## MoCo3 (space group I4/mmm)
PBEsol+DMFT results
coefficient of the T-linear term in the electronic heat capacity: 27.352 mJ/(mol K²)

## trigonal Co-Cu-Al compound Co3CuAl2 (space group P3m1), at p = 4.5 GPa
PBEsol+DMFT results
coefficient of the T-linear term in the electronic heat capacity: 40.722 mJ/(mol K²)

## hexagonal titanium monosulphide (TiS) (space group P-6m2)
PBEsol+DMFT results
coefficient of the T-linear term in the electronic heat capacity: 0.880 mJ/(mol K²)

## orthorhombic molybdenum tungsten germanide (MoWGe4) (space group Cmmm)
PBEsol+DMFT results
coefficient of the T-linear term in the electronic heat capacity: 3.186 mJ/(mol K²)

## tetragonal vanadium monoboride (VB) (space group I41/amd)
PBEsol+DMFT results
coefficient of the T-linear term in the electronic heat capacity: 1.720 mJ/(mol K²)

## hexagonal tungsten molybdenum chromium nitride (W2MoCrN4) (space group P-6m2), (11-20) surface plane, 4.2 Å thick film
PBEsol+DMFT results
coefficient of the T-linear term in the electronic heat capacity: 10.440 mJ/(mol K²)

## trigonal Mg-La-Ni-Ga compound MgLaNi2Ga2 (space group P-3m1), biaxially strained by +1.6% in the (0001) plane
PBEsol+DMFT results
coefficient of the T-linear term in the electronic heat capacity: 9.312 mJ/(mol K²)

## orthorhombic MoHfCN (space group Pmn21)
PBEsol+DMFT results
coefficient of the T-linear term in the electronic heat capacity: 6.220 mJ/(mol K²)

## orthorhombic tantalum nickel boride (TaNiB) (space group Cmcm), at p = 8 GPa
PBEsol+DMFT results
coefficient of the T-linear term in the electronic heat capacity: 2.910 mJ/(mol K²)

## hexagonal tantalum chromium boride (TaCrB4) (space group P6/mmm), (11-20) surface plane, 4.6 Å thick film
PBEsol+DMFT results
coefficient of the T-linear term in the electronic heat capacity: 5.556 mJ/(mol K²)

## tetragonal hafnium vanadium antimonide (HfVSb) (space group I4/mmm)
PBEsol+DMFT results
coefficient of the T-linear term in the electronic heat capacity: 4.173 mJ/(mol K²)

## orthorhombic niobium carbide (Nb3C4) (space group Immm)
PBEsol+DMFT results
coefficient of the T-linear term in the electronic heat capacity: 8.778 mJ/(mol K²)